Simulation summary

compound  symmetry  case  theory  remark  result
Ca3Ce2UN6  C2/m  -  r2SCAN  -  D(E$_{F}$) with spin-orbit interaction 0.59 per eV per atom
Cu2CdGeTe2Se2  Fmm2  Sb on Ge's site, in the growth that favours it most  r2SCAN+rVV10 with HSE06 band edges  -  charge-state +1 formation energy (E$_{F}$ at the VB maximum) 0.68 eV; charge-state 0 formation energy (E$_{F}$ at the VB maximum) 1.13 eV; charge-state -1 formation energy (E$_{F}$ at the VB maximum) 1.82 eV
P63/mmc Sr(10-10) on Pnnm Pd2B(110)  -  -  r2SCAN+rVV10  -  separation work 2.36 J/m2; closest atomic contact across the interface 2.81 Å; contact potential difference Φ(Sr) − Φ(Pd$_{2}$B) -1.74 eV
tetragonal VMo$_{7}$  P4/mmm  -  rVV10  -  DOS within ~0.2 eV of E$_{F}$ 0.556 states/eV per atom
Ba3Sc2O5Se  P4/mmm  holes  r2SCAN + spin-orbit coupling  -  maximum power factor per unit relaxation time (PF/τ) for Seebeck magnitudes ≥ 100 μV/K at 300 K 4.4 ×10¹⁰ W/(m K² s)
tetragonal Cs$_{2}$SrF$_{4}$  I4/mmm  -1% biaxial strain in the (001) plane  HSE06  -  lowest optical-branch frequency at the BZ center (negative for an imaginary mode) 35.40 cm-1
Na2WO2F4  C2/m  -  vdW-DF2  -  lowest optical-branch frequency at the BZ center (negative for an imaginary mode) -95.81 cm-1
monoclinic ordered Hf$_{0.5}$Ti$_{1.5}$N  C2/m  -  r2SCAN  -  resistivity–mean free path product along the worst axis 35.1 ×10⁻¹⁶ Ω m²
hexagonal Zn$_{2}$Sc$_{2}$O$_{5}$  P6$_{3}$/mmc  -  r2SCAN  -  crystallographic density D$_{x}$ 4.57 g/cc; energy above the convex hull of competing phases 110 meV atom⁻¹; atomisation energy per atom 5.56 eV per atom
tetragonal TiGeO$_{4}$  I-4m2  -1% biaxial strain in the (001) plane  HSE06  -  lattice parameter a 3.655 Å; unit cell dimension c 9.728 Å; crystallographic density D$_{x}$ 4.714 g/cc; average nearest-neighbour interatomic distance 1.887 Å; minimum first-shell coordination distance d$_{min}$ of Ge 1.875 Å; first-shell Ge bond distance (max.) 1.896 Å
monoclinic Y$_{3}$Ta$_{2}$NbO$_{12}$  C2/c  -  r2SCAN  -  net spin moment 0.00 μB per atom
monoclinic C$_{2}$H$_{3}$AgClN  P2$_{1}$/m  at 3 GPa  GW (G0W0 from r2SCAN)  -  calculated band gap E$_{g}$ 5.21 eV
tetragonal B$_{4}$P$_{2}$AsSb  P-4m2  -4.5% uniaxial strain along [001], other dimensions held  PBE0  -  calculated band gap E$_{g}$ 1.84 eV
orthorhombic CaCu$_{3}$O$_{4}$  Cmmm  point defect Ba$_\text{Ca}$, 1 in 4  r2SCAN  -  energy of substitution 0.76 eV
Ga2Te3  Imm2  at 600 K  r2SCAN+rVV10  -  cutoff frequency for 50% of the phonon heat transport 38 cm-1; cutoff frequency for 90% of the phonon heat transport 74 cm-1
orthorhombic ordered Al$_{0.5}$Ga$_{0.5}$O  Imm2  -  LDA  doubtful: it includes the strain energy of another functional's geometry  alloy formation enthalpy from the Immm parent compounds GaO and AlO -51.49 meV atom⁻¹